Computed values

## Ra5GeBr5 [No. 12]
r²SCAN+rVV10 results
field gradient Vzz (Ge): -2.31 ×10²¹ V/m²
field gradient's asymmetry (Ge): 0.99
quadrupole coupling size (Ge): 10.9 MHz
highest NQR line (Ge): 1.67 MHz

## CaV2O(PO4)2 [Pnma]
r²SCAN+U results
electrons per atom (filled shells, V 3d): 3.1
band centre from the valence band top (filled shells, V 3d): -2.59 eV
electrons per atom (filled shells, P 3p): 1.0
band centre from the valence band top (filled shells, P 3p): -7.36 eV
electrons per atom (filled shells, O 2p): 5.1
band centre from the valence band top (filled shells, O 2p): -4.99 eV